DFT results

The (010) surface of orthorhombic ZnGeN2 [Pna21] was studied in the study of adsorption in HSE06+D4 (starting from r²SCAN+rVV10's structures), where its adsorption energy of O by HSE06+D4 equals 2.27 eV, its adsorption energy of S by HSE06+D4 equals -0.49 eV and its adsorption energy of O less that of S by HSE06+D4 equals 2.75 eV.